Calculated properties

At the r2SCAN+D4 level, GeAs₂ [Pbam] shows a conventional cell volume (Z = 8) of 580.1 Å³.

According to r2SCAN+U, K₄MnMo₃O₁₂ [P1̄] has a conventional cell volume of 707.2 Å³, a number of formula units Z of 2 and a volume per atom of 17.68 Å³.

At the r²SCAN level, PtPd₂Al [Fmmm] shows a conventional cell volume (32 atoms) of 468.3 Å³ and a volume per atom of 14.63 Å³.

According to GGA-PBEsol, Ba₂InGaO₅ [Cm] has a conventional cell volume of 285.7 Å³, a number of formula units Z of 2 and a volume per atom of 15.87 Å³.

According to GGA-PBEsol, SnSiO4 [P21/c] has a conventional cell volume of 118.2 Å³, a number of formula units Z of 2 and a volume per atom of 9.849 Å³.

At the GGA-PBEsol level, Ti₄CoCu₃ [I4mm] shows a conventional cell volume (16 atoms) of 216.9 Å³.

At the PET-MAD-S 1.6 (machine-learned potential) level, Mg4Zn2Se5Te [P3m1] shows a conventional cell volume of 314.2 Å³, a number of atoms in the cell of 12 and a volume per atom of 26.18 Å³.

At the SevenNet-l3i5 (machine-learned potential) level, Mn₃Si₂ [R3̄m] shows a conventional cell volume (hexagonal axes, Z = 6) of 387.0 Å³.

At the r²SCAN level, Li2Er8H8S9 [R3m] shows a conventional cell volume (hexagonal axes) of 1175 Å³, a number of formula units Z of 3 and a volume per atom of 14.51 Å³.

At the WC level, CuTlTe₂ [P4̄m2] shows a conventional cell volume of 126.5 Å³ and a number of formula units Z of 1.

According to optB88-vdW, PdGe [P2₁3] has a conventional cell volume of 134.8 Å³, a number of formula units Z of 4 and a volume per atom of 16.86 Å³.

At the PET-OMat-S (machine-learned potential) level, In₃AlNAs₃ [Cm] shows a conventional cell volume of 379.5 Å³ and a number of formula units Z of 2.